Simulation summary

r2SCAN predicts that BiAgLaO in P4/nmm has an interband part of Im ε(ω) at a photon energy of 3 eV of 19 and an interband part of Im ε(ω) at a photon energy of 5 eV of 6.6.